Simulation summary

DFT (LDA) run on Rb₆InAlO₆ (rubidium indium aluminum oxide) (Cm, monoclinic) finished: cell volume (28 atoms) = 536.0 Å³
DFT (r2SCAN) run on Zn₃InAlO₆ (zinc indium aluminum oxide) (R3m, rhombohedral) finished: volume of the conventional unit cell (hexagonal axes) = 377.2 Å³, number of formula units Z = 3, volume per atom = 11.43 Å³